Hg2SnSe4 (I-4) / the study of doping limits (r2SCAN+rVV10, against HSE06's band edges) / p-type doping limit above the VBM 0.36 eV / n-type doping limit below the CBM -0.46 eV